Formula & Space group & Case & lab value & Functional & Remark & Formation energy from the elements [eV/atom] \\
\hline
Co$_{2}$Ga$_{2}$Ge & P$\bar{3}$m1, trigonal & - & - & r²SCAN & - & -0.12 \\
Ni$_{3}$Ge$_{0.25}$Sn$_{0.75}$ & Pm$\bar{3}$m, cubic & random alloy & - & r²SCAN & - & -0.15 \\
AgSc2Te4 & R-3m & - & - & r²SCAN & - & -0.96 \\
La4NiOs7 & R-3m & - & - & r²SCAN & - & -0.09 \\
Y$_{4}$N$_{2}$S$_{2}$Se & C2/m, monoclinic & - & - & PBEsol & - & -1.97 \\
Y$_{2}$AgIn$_{2}$ & Pmc2$_{1}$, orthorhombic & - & - & r²SCAN & - & -0.51 \\
Ba$_{3}$MgSi$_{2}$O$_{8}$ & C2/c, monoclinic & spin-paired calculation & - & r²SCAN & - & -3.22 \\
Y$_{2}$ZnGe$_{2}$ & C2/m, monoclinic & - & - & r²SCAN & - & -0.79 \\
SrAg$_{2}$BiF$_{8}$ & P$\bar{1}$, triclinic & - & - & r²SCAN & - & -2.44 \\
SrLaRh$_{2}$N$_{2}$ & P$\bar{4}$m2, tetragonal & - & - & vdW-DF-cx & doubtful: it includes the strain energy of another functional's geometry & -0.98 \\
pyrite-type SiP$_{2}$ & Pa$\bar{3}$, cubic & - & - & MS2 & - & -0.16 \\
YCrB$_{4}$ & Pbam, orthorhombic & spin-paired calculation & - & r2SCAN+rVV10 & - & -0.68 \\
Au$_{2}$AgPd$_{2}$Zn$_{2}$ & C2/m, monoclinic & - & - & rev-vdW-DF2 & doubtful: it includes the strain energy of another functional's geometry & -0.26 \\
SrPb$_{4}$Se$_{5}$ & Immm, orthorhombic & - & - & GAM & - & -0.70 \\
MnPt$_{8}$Zn$_{2}$ & C2/m, monoclinic & - & - & r²SCAN & - & -0.40 \\
inverse trirutile Cr$_{2}$WO$_{6}$ & P4$_{2}$/mnm, tetragonal & - & - & r2SCAN+U+rVV10 & - & -2.33 \\
Mn4Se2S3 & C2/m & - & - & r²SCAN & - & -0.91 \\
orpiment (As$_{2}$S$_{3}$) & - & - & formation enthalpy = -91.6 kJ/mol (orpiment, 298.15 K) & OFR2 & - & -0.15 \\
Eu$_{3}$Sn$_{2}$Se$_{2}$Te$_{3}$ & R3m, rhombohedral & - & - & MACE-MPA-0 (machine-learned potential) & - & -1.24 \\
Y$_{6}$OsTe$_{2}$ & P$\bar{6}$2m, hexagonal & - & - & r2SCAN+rVV10 & - & -0.81 \\
CdRhNiSn & F$\bar{4}$3m, cubic & - & - & r²SCAN & - & -0.17 \\
MgIr$_{2}$Sn & P4/mmm, tetragonal & - & - & r²SCAN & - & -0.28 \\
CuH & P63mc & - & formation enthalpy = 5.1 kcal/mol (298 K) & r²SCAN & - & 0.12 \\
K$_{2}$NaInH$_{6}$ & Fm$\bar{3}$m, cubic & - & - & r²SCAN & - & -0.19 \\
inverse spinel NiFe$_{2}$O$_{4}$ & Imma, orthorhombic & - & NiFe2O4 (trevorite, Fd-3m): formation enthalpy = -1070.5 kJ/mol (298 K) & PBE+D3 & D3 may have made this false & -1.19 \\
K$_{3}$Dy$_{2}$HoSe$_{6}$ & C2/m, monoclinic & - & - & r2SCAN+rVV10 & - & -2.06 \\
Mg$_{2}$Pt$_{5}$Ge & Pbam, orthorhombic & - & - & r²SCAN & - & -0.74 \\
MgCaTe2 & P4/mmm & - & - & r²SCAN & - & -1.40 \\
Ca$_{2}$Rh$_{4}$Sn$_{3}$Ge & P$\bar{4}$m2, tetragonal & - & - & r²SCAN & - & -0.65 \\
ZnPb$_{5}$Se$_{6}$ & C2/m, monoclinic & - & - & LDA & doubtful: it includes the strain energy of another functional's geometry & -0.52 \\
SmIn2O4Cl & P4/mmm & - & - & SevenNet-l3i5 (machine-learned potential) & - & -1.87 \\
BaAuCuGe$_{2}$ & I$\bar{4}$m2, tetragonal & - & - & PET-OMat-S (machine-learned potential) & - & -0.40 \\